Crystal  Symmetry  Theory  Result
Au<sub>3</sub>Mg  P6<sub>3</sub>/mmc  PBEsol  cell volume V (Z = 2) 135.6 Å³; volume per atom 16.95 Å³
NbMgNaO<sub>4</sub>  Imma  r²SCAN  cell volume V 347.2 Å³; number of atoms in the cell 28
CuPt<sub>8</sub>Ni<sub>3</sub>  P-3m1  r²SCAN  cell volume V 169.8 Å³; number of formula units Z 1
WMoY<sub>2</sub>O<sub>8</sub>  C2  MACE-MPA-0 (machine-learned potential)  cell volume V (24 atoms) 307.4 Å³
Mn2FeSi  F-43m  PBEsol  cell volume V 168.3 Å³; number of formula units Z 4
BeHg<sub>3</sub>S<sub>4</sub>  I-42m  PBEsol  cell volume V 349.6 Å³; number of formula units Z 2
InHf<sub>2</sub>N  P6<sub>3</sub>/mmc  HSE06  cell volume V (Z = 2) 134.1 Å³
InSr<sub>3</sub>O  Pm-3m  HSE06  cell volume V (Z = 1) 141.7 Å³
Ba<sub>2</sub>SbI  R-3m  r²SCAN+rVV10  cell volume V (hexagonal axes) 542.2 Å³; number of formula units Z 3; volume per atom 45.18 Å³
CdCu<sub>2</sub>SiSe<sub>2</sub>Te<sub>2</sub>  C2  PBEsol  cell volume V (Z = 2) 391.7 Å³
Ba5GaI5  C2/m  r²SCAN+rVV10  cell volume V 1034 Å³; number of atoms in the cell 22
Sn<sub>3</sub>S<sub>5</sub>Te  P3m1  r²SCAN+D3(BJ)  cell volume V (Z = 1) 219.7 Å³
AlIn3As4  Cm  PET-OMat-S (machine-learned potential)  cell volume V 447.7 Å³; number of formula units Z 2
InCo<sub>3</sub>Sc<sub>3</sub>Ge<sub>2</sub>  P-62m  r²SCAN  cell volume V 150.1 Å³; number of atoms in the cell 9; volume per atom 16.68 Å³
anatase hafnium oxide  -  PBEsol  cell volume V 167.0 Å³; number of atoms in the cell 12
NbAl<sub>2</sub>  Fddd  PET-OMat-S (machine-learned potential)  cell volume V (Z = 16) 830.1 Å³